Task: estimate the r2SCAN+rVV10 shifted to the HSE06 gap result for Ga2Sn2Se5 (gallium tin selenide) [Pna21].
Answer: calculated absorption edge offset above Eg 0.16 eV, photon energy hν at the 10 per micron onset of direct absorption 2.27 eV, direct-transition absorption coefficient α(589 nm) 3.7 per μm and ideal solar cell efficiency η (thickness L = 0.5 μm, direct absorption) 20.4 %

Q: What does DFT (r2SCAN) give for K2Ac2Zr3O10 [I4/mmm]?
A: The formation energy per atom is -3.40 eV per atom.

Task: estimate the rMGGAC result for RbBrCl2 [R-3m] (+2% biaxial strain parallel to (0001)).
Answer: average electron effective mass 1.40 m_e

Q: What does r2SCAN + spin-orbit coupling give for intermetallic ScNi7 [Fm-3m]?
A: The mL(Sc) with spins along the a direction is -0.003 μ_B.

Task: estimate the r2SCAN+rVV10 result for RbAg2BiBr6 [R3].
Answer: ΔE_hull 35 meV atom⁻¹, cohesion energy 2.75 eV per atom, ρ 5.16 g/cm3 and ΔHf (incl. SOC) -0.848 eV per atom

Task: estimate the PET-OMat-S (machine-learned potential) result for Sn2MgPbSeS3 [Cm].
Answer: compression modulus 36 GPa

Q: What does DFT (r2SCAN) give for CuGaSeS [Cc]?
A: The average partial charge on copper by Bader partitioning is 0.48 e, the average partial charge on gallium by Bader partitioning is 1.18 e, the average partial charge on selenium by Bader partitioning is -0.75 e and the average partial charge on sulfur by Bader partitioning is -0.91 e.

Task: estimate the DFT (r2SCAN) result for CaAuGe [Pnma].
Answer: Drude plasma frequency 2.74 eV, rms band velocity at the Fermi level 4.94 ×10⁵ m/s, ρ·λ 36.0 ×10⁻¹⁶ Ω m², minimum plasma energy ħω_p 1.55 eV, largest principal value of ωp 3.50 eV and ρ0λ along the best axis 21.9 ×10⁻¹⁶ Ω m²

Q: What does PET-OMAD-S (machine-learned potential) give for ordered ZnS0.8Se0.2 [I-4]?
A: The C44 is 45.12 GPa, the polycrystalline Poisson's ratio ν (Hill average) is 0.307, the polycrystalline longitudinal sound velocity is 5.084 km s⁻¹, the isotropic aggregate VS is 2.681 km s⁻¹ and the elastic-constant Debye temperature TD is 329.8 K.

Task: estimate the TM result for β-MoB2 [R-3m].
Answer: near-Fermi-level density of states (DOS, window half-width ≈ 0.4 eV) 0.297 states/eV per atom

Q: What does DFT (r2SCAN) give for intermetallic ScPdAg2 [F-43m]?
A: The formation energy per atom is -0.38 eV per atom.

Task: estimate the DFT-LDA result for ordered Ba0.5Ca0.5O [P63/mmc].
Answer: formation energy per atom -3.27 eV per atom

Task: estimate the DFT (r2SCAN) result for the (10-10) face of BaZn2V2O8 (barium zinc vanadium oxide) [P-3] (top layer a half layer of Ba, then O, from the bulk band edges).
Answer: surface EA 2.70 eV

Task: estimate the hybrid DFT (HSE06) result for CsGaSe2 [C2/c].
Answer: calculated bandgap 3.51 eV

Q: What does r2SCAN+rVV10 give for C8H24O4P2S [P42/nmc]?
A: The calculated bandgap is 4.62 eV.

Task: estimate the r2SCAN+rVV10 result for Y4SiBiSe2 [P2/m].
Answer: CIE L* 66, a* 1, CIELAB b* (+ yellow, − blue) 2 and C* (CIELAB color) 2

Q: What does MACE-MPA-0 (machine-learned potential) give for ordered Ta2Mo0.5W0.5Fe [P4/mmm] (periodic 1/1 multilayer)?
A: The C44 is 75.24 GPa, the polycrystalline Poisson's ratio ν (Hill average) is 0.338, the polycrystalline longitudinal sound velocity is 5.265 km s⁻¹, the isotropic aggregate VS is 2.603 km s⁻¹ and the elastic-constant Debye temperature TD is 346.8 K.

Task: estimate the DFT (r2SCAN) result for Ta2CoIrGe2 [Pm].
Answer: electron DOS effective mass 2.6 m_e, Nc at room temperature 1.1e+20 cm⁻³, energy separation between the two lowest conduction bands 0.03 eV, mh* 1.3 m_e, valence band DOS mass 2.1 m_e and 300 K effective density of valence-band states NV 7.7e+19 cm⁻³

Task: estimate the hybrid DFT (HSE06) result for intermetallic Zr3Co3Zn2Hg [Amm2] (-4.5% biaxial strain parallel to (001)).
Answer: calculated bandgap 0.00 eV

Task: estimate the DFT (r2SCAN) result for TlInF6 (thallium indium fluoride) [P-31c].
Answer: avg. Bader vol. (Tl) 14.8 Å³, avg. Bader vol. (In) 11.2 Å³ and avg. Bader vol. (F) 15.6 Å³

Task: estimate the r2SCAN+rVV10 with HSE06 band edges result for Br_i in HgCuSeBr [Pmma] (in equilibrium with the competing phases the host would decompose into).
Answer: formation energy E_f of the defect with charge -1 for a Fermi level at the top of the valence band 3.12 eV

Q: What does HSE06 + spin-orbit coupling give for TaRhGe (tantalum rhodium germanide) [Pnma]?
A: The σ/τ at zero doping and T = 300 K is 43 ×10¹⁸ per Ω m s, the σ/τ at zero doping and T = 600 K is 47 ×10¹⁸ per Ω m s and the σ/τ at zero doping and T = 900 K is 51 ×10¹⁸ per Ω m s.

Q: What does DFT-LDA give for Ta2W3Co4 [P-3m1] (remark: doubtful)?
A: The magnetic moment is 0.03 Bohr magnetons per atom.

Q: What does DFT (PBEsol) give for ZrRuAl2 [F-43m]?
A: The frequency of the lowest Γ-point optical mode (negative values denote imaginary frequencies) is 160.3 1/cm.

Q: What does r2SCAN+rVV10 give for Cs2Na2CeS4 (cesium sodium cerium sulfide) [C2/m]?
A: The ΔE_hull is 35 meV atom⁻¹, the cohesion energy is 3.89 eV per atom and the ρ is 3.72 g/cm3.

Q: What does DFT (r2SCAN) give for Sr3N2 (strontium nitride) [Ia-3]?
A: The formation energy per atom is -0.66 eV per atom.
In the lab, Sr3N2 (phase not stated) shows a formation enthalpy of -93.4 kcal/mol, or -0.81 eV/atom (298 K).

Q: What does DFT (r2SCAN) give for Ca3AgAu6Ge4 (calcium silver gold germanide) [Imm2]?
A: The average partial charge on calcium by Bader partitioning is 1.45 e, the average partial charge on silver by Bader partitioning is -0.01 e, the average partial charge on gold by Bader partitioning is -0.69 e and the average partial charge on germanium by Bader partitioning is -0.05 e.

Task: estimate the r2SCAN + spin-orbit coupling result for Ba3CrN3 (barium chromium nitride) [P63/m] (remark: The undoped crystal's own electrons and holes change the coefficient by 10 μV/K or more up to 10²⁰ per cm³ at 300 K, up to 10²¹ at 600 K and up to 10²¹ at 900 K, and the second set's often at heavier doping and lower temperature too. Those values, of which some even have their sign reversed, hang on the overlap, and on giving electrons and holes the same relaxation time. r2SCAN can close a real gap. HSE06 gives these bands no gap).
Answer: σa/τ (undoped, 300 K) 2.6 ×10¹⁸ per Ω m s, σa/τ (undoped, 600 K) 2.6 ×10¹⁸ per Ω m s, σa/τ (undoped, 900 K) 2.8 ×10¹⁸ per Ω m s, undoped electrical conductivity over relaxation time along the c axis at room temperature 82 ×10¹⁸ per Ω m s, undoped electrical conductivity over relaxation time along the c axis at 600 K 83 ×10¹⁸ per Ω m s and undoped electrical conductivity over relaxation time along the c axis at 900 K 84 ×10¹⁸ per Ω m s

Task: estimate the DFT (r2SCAN) result for Co2AlGe2 [P-3m1].
Answer: magnetic moment 0.00 Bohr magnetons per atom

Q: What does r2SCAN+U give for Fr2MnF6 (francium manganese fluoride) [Fm-3m]?
A: The manganese site moment is 2.50 μ_B.

Q: What does DFT (r2SCAN) give for intermetallic Fe4Al3 [I4/mmm] (remark: metallic, and in good metals electrons carry most of the heat)?
A: The Wiedemann–Franz estimate of the electron thermal conductivity in PBEsol at room temperature is 14 W m⁻¹ K⁻¹, the bulk/shear modulus ratio is 1.88, the longitudinal wave speed cL is 6.53 km s⁻¹, the shear wave velocity is 3.64 km s⁻¹, the average acoustic velocity is 4.06 km s⁻¹, the Debye temperature is 517 K and the minimum lattice contribution to the thermal conductivity is 1.4 W m⁻¹ K⁻¹.

Q: What does r2SCAN+U give for CaFeGaO4 (calcium iron gallium oxide) [Cmcm]?
A: The volume is 13.0 Å³/atom.